Formula & Symmetry & System & Method & Remark & Result \\
\hline
Ni(001) bonded to HfGeO$_{4}$(001) & - & - & r²SCAN+rVV10 with HSE06 band edges & - & E$_{c}$ − E$_{F}$ at the interface 2.07 eV \\
barium hexafluorostannate & R$\bar{3}$, rhombohedral & - & r2SCAN & - & α$_{e}$ 5.08; electron polaron binding energy E$_{p}$ 196 meV; electron-polaron mass m$_{pol}$ 2.6 mₑ; Fröhlich electron-phonon coupling parameter for holes 34.5; mean LO phonon frequency ω$_{LO}$ 36 meV \\
(100)-oriented CaRuAsF surface & P4/nmm, tetragonal & 4.0 Å slab & rev-vdW-DF2 & - & VBM depth below vacuum 4.3 eV \\
ordered Hg$_{0.5}$Cd$_{0.5}$Se & R3m, rhombohedral & - & GW (G0W0 from HSE06) & - & calculated VBM–CBM gap 0.8 eV \\
Y4NiCu3 & Pm & - & r2SCAN & - & intensity reflection coefficient at 450 nm 50 %; intensity reflection coefficient at 550 nm 54 %; intensity reflection coefficient at 633 nm 57 %; intensity reflection coefficient at 650 nm 58 % \\
(110)-oriented CrB-type HfPt surface & - & - & r²SCAN+rVV10 & - & surface energy σ 2.3 J/m^2 \\
ScAgIn2 & Fm-3m & - & r2SCAN & without LO-TO splitting & ω$_{max}$(Γ) 190 cm-1 \\
Ta2FePtSn2 & I-42d & B on Sn's site & r²SCAN with HSE06 band edges & further charges may be stable & no. of unpaired e⁻ (charge 0) 1; no. of unpaired e⁻ (charge -1) 0.00 \\